Computed values

BiInCl6 (space group R-3) by BEEF-vdW => formation energy from the elements -1.1 eV per atom
Fe₄Co₃ (space group I4/mmm) by mBEEF (remark: doubtful: it includes the strain energy of another functional's geometry) => formation energy from the elements -0.2 eV per atom
InGa₂AlO₆ (space group P-1) by DFT-r2SCAN => formation energy from the elements -2.3 eV per atom
LiSr₂OsO₆ (space group I4/m) by DFT-r2SCAN => formation energy from the elements -2.2 eV per atom